DFT results

[HSE06 hybrid DFT] (101̄1) Sr₃NiNb₂O₉ surface in P3̄m1, No. 164, terminated by half a plane of NiO₂ over SrO, from the bulk band edges: surface ionisation energy = 6.4 eV
[HSE06 with spin–orbit coupling] Zr₂Al₄C₅ in R3̄m, No. 166, conduction-band electrons: thermoelectric power (TEP) at 600 K with doping of 1e+18 per cubic centimetre = -18 μV K⁻¹, thermoelectric power (TEP) at 600 K with doping of 1e+19 per cubic centimetre = -18 μV K⁻¹, thermoelectric power (TEP) at 600 K with doping of 1e+20 per cubic centimetre = -18 μV K⁻¹, thermoelectric power (TEP) at 600 K with doping of 1e+21 per cubic centimetre = -17 μV K⁻¹
[r2SCAN meta-GGA] LaZn₂InAl in I4̄m2, No. 119: imaginary part of the dielectric constant due to interband transitions at 3 eV = 17, imaginary part of the dielectric constant due to interband transitions at 5 eV = 6.6
[PBEsol+DMFT at 600 K with a fixed double counting, paramagnetic] PrCo3Cu2 in P6/mmm, double counting: fixed, kelvin: 600 (remark: 4f levels left out; 4f moments left out): paramagnetic DMFT band gap = 0.0 eV, ratio of the DMFT effective mass to the band mass = 2.70, electronic specific heat coefficient γ per formula unit from dynamical mean-field theory = 110.5 mJ/(mol K²), maximum persistent local magnetic moment along one axis in the paramagnetic state (DMFT) = 0.90 μB, maximum instantaneous local moment along a single axis (DMFT) = 1.61 μB
[r2SCAN meta-GGA] (011̄2) SrGa₂As₂O₇ surface in R32, No. 155: surface energy = 0.8 J m-2
[WC] Ti₅Rh₄Pt in P4/mmm, No. 123: N(E) within ~0.2 eV of EF = 1.154 states/eV per atom
[HSE06 hybrid DFT] Fe₃B₇O₁₃I in R3c, No. 161: calculated Eg (direct) = 4.08 eV, calculated band gap including spin-orbit coupling = 4.04 eV
[DFT (PBEsol)] TaNb₂Ge₆ in C222, No. 21, Hf(Ta) center, sublattice concentration 1/4: substitutional energy = -0.7 eV
[DFT (PBEsol)] InYAl₂N₄ in P3m1, No. 156, biaxially strained by +3% in the (0001) plane, cell otherwise fixed (remark: doubtful): static dielectric constant = 13
[r2SCAN meta-GGA] LaSc₄Mg₅ in P4/mmm, No. 123: ħω_p = 2.67 eV, RMS Fermi velocity = 2.75 ×10⁵ m/s, ρλ = 21.5 ×10⁻¹⁶ Ω m², smallest principal plasma frequency = 2.35 eV, maximum plasma frequency = 2.82 eV, product of bulk resistivity and mean free path (ρ0λ) along the optimal axis = 19.4 ×10⁻¹⁶ Ω m²
[r2SCAN meta-GGA] La₂MgCu₃Zn₄ in P4̄m2, No. 115: 11 component of the elastic stiffness tensor in Voigt notation = 83.3 GPa, 12 component of the elastic stiffness tensor in Voigt notation = 59.5 GPa, 13 component of the elastic stiffness tensor in Voigt notation = 67.2 GPa, 33 component of the elastic stiffness tensor in Voigt notation = 92.6 GPa, 44 component of the elastic stiffness tensor in Voigt notation = 35.1 GPa, 66 component of the elastic stiffness tensor in Voigt notation = 4.7 GPa
[r2SCAN meta-GGA] (201̄) Cu₂MgIn₂S₅ surface in Cm, No. 8, terminated by half a plane of Cu over S: E_vac − EF = 5.7 eV
[r2SCAN meta-GGA] Ba₅RhAu₂O in Cmc2₁, No. 36: ħω_p = 1.93 eV, RMS Fermi velocity = 3.06 ×10⁵ m/s, ρλ = 42.9 ×10⁻¹⁶ Ω m², smallest principal plasma frequency = 1.44 eV, maximum plasma frequency = 2.42 eV, product of bulk resistivity and mean free path (ρ0λ) along the optimal axis = 28.1 ×10⁻¹⁶ Ω m²
[r2SCAN meta-GGA] Ti₂Ni₉Ga in P4/mmm, No. 123: mean Ti Bader volume = 8.8 Å³, mean Ni Bader volume = 11.8 Å³, mean Ga Bader volume = 11.0 Å³
[r2SCAN meta-GGA] rhabdophane-type YPO₄, T = 300 K: third- to second-order force ratio F3/F2 in percent at classical thermal displacements = 13, percentage contribution of four-phonon processes to the scattering of heat-carrying phonons = 8, percentage contribution of tunneling to thermal conductivity = 10
[DFT (PBEsol)] Ba2Au2SnAs in P-6m2: bulk resistivity × MFP, c direction = 131.2 10⁻¹⁶ Ω m²
[r2SCAN+rVV10] Sr₃Mg₂Bi₄ in C2/m, No. 12: imaginary part of the dielectric constant due to interband transitions at 0.5 eV = 14, imaginary part of the dielectric constant due to interband transitions at 0.75 eV = 16, imaginary part of the dielectric constant due to interband transitions at 1 eV = 12, imaginary part of the dielectric constant due to interband transitions at 1.25 eV = 9.9, imaginary part of the dielectric constant due to interband transitions at 1.5 eV = 6.5, imaginary part of the dielectric constant due to interband transitions at 2 eV = 7.5
[r2SCAN meta-GGA] Zr₂Mn₃Ga in R3̄m, No. 166: n(Zr 4d) per atom summed over filled states = 3.2, Zr 4d-band center vs. EF (occupied states) = -1.54 eV, n(Mn 3d) per atom summed over filled states = 5.6, Mn 3d-band center vs. EF (occupied states) = -2.88 eV, n(Ga 4s) per atom summed over filled states = 1.3, Ga 4s-band center vs. EF (occupied states) = -7.12 eV
[r2SCAN meta-GGA] Zr₃Ni₄Bi₄ in I4̄2m, No. 121: principal EFG component Vzz at the Ni site = -3.10 ×10²¹ V/m², EFG asymmetry (Ni) = 0.17, magnitude of CQ(Ni) = 12.1 MHz, max. NQR freq. (Ni) = 6.10 MHz
[r2SCAN+rVV10] face-centered cubic Ag(100)/tetragonal BaHfN₂(001) (remark: this method failed a lab check: work of separation): work of separation per unit area = 0.86 J m-2
[r2SCAN meta-GGA] Mg3PdO2(BO3)2 in C2/m: static dielectric constant = 9
[r2SCAN+rVV10] Fd-3m MgAl2O4(100) on Cmcm Sr2Ta2O7(010), fit 2: closest atomic contact across the interface = 1.82 angstrom
[HSE06 with spin–orbit coupling] Ge/SiGe (Ge fraction 0.375) on a (001) Si₀.₃₁₂₅Ge₀.₆₈₇₅ substrate: electron barrier from Ge into Si₀.₆₂₅Ge₀.₃₇₅ = -0.404 eV, hole barrier from Ge into Si₀.₆₂₅Ge₀.₃₇₅ = 0.510 eV, calculated bandgap of Ge = 0.699 eV, calculated bandgap of Si₀.₆₂₅Ge₀.₃₇₅ = 0.805 eV
[r2SCAN meta-GGA] Mn4Ir2Co in R-3m: net magnetization = 2.3 μB per atom
[r2SCAN meta-GGA] ZrNi4P2 in P42/mnm, (001) surface, 7.1 Å film: N(E) within ~0.2 eV of EF = 0.712 states/eV per atom
[r2SCAN meta-GGA] ordered In₀.₈₇₅Ga₀.₁₂₅P in F4̄3m, No. 216: temperature derivative of the energy gap at 300 K = -0.31 meV/K, energy gap shift due to zero-point motion = -68 meV, band-gap renormalisation ΔEg at T = 300 K = -127 meV, ΔEg (0 K → 300 K) = -59 meV, directionally averaged high-frequency permittivity = 9.70
[r2SCAN meta-GGA] Sc₃HfSn₂C₂ in P3m1, No. 156 (remark: metallic, and in good metals electrons carry most of the heat): κel at 300 K from the Wiedemann–Franz relation = 30 W/(m K), ratio of bulk to shear moduli (K/G) = 1.44, longitudinal wave speed cL = 5.67 km/s, vt = 3.41 km/s, vm = 3.77 km/s, ΘD = 428 K, theoretical minimum κL = 1.0 W/(m K)
[HSE06 hybrid DFT] wolframite-type MnMoO₄, -0.75% equibiaxial strain in (001): highest spin moment of any atom = 4.498 μB
[r2SCAN meta-GGA] Sc3Fe4Ge2Si2 in Immm: mean Sc Bader volume = 11.0 Å³, mean Fe Bader volume = 13.7 Å³, mean Ge Bader volume = 23.1 Å³, mean Si Bader volume = 17.2 Å³
[r2SCAN meta-GGA] PbPa₂O₇ in R3̄m, No. 166: hole effective mass in the ab plane = 3.3 mₑ, mh* along c = 11 mₑ
[r2SCAN+rVV10] CsOH·3H₂O in P2₁/c, No. 14 (remark: without LO-TO splitting): highest Γ-point phonon frequency = 3534 1/cm
[r2SCAN+rVV10] Rb₂AgHCl₆ in P2₁/c, No. 14: principal EFG component Vzz at the H site = 0.43 ×10²¹ V/m², EFG asymmetry (H) = 0.03, magnitude of CQ(H) = 0.029 MHz, max. NQR freq. (H) = 0.022 MHz